First-principles data

Within r2SCAN meta-GGA, Pb3TiO6 [Cmc21] is found to have a largest electrons' part of the Pockels coefficient of 4.17 pm/V.

Within r2SCAN meta-GGA, Ag<sub>4</sub>RhF<sub>7</sub> [F-43m] is found to have a largest electrons' part of the Pockels coefficient of 0.98 pm/V and a refractive index of 1.864.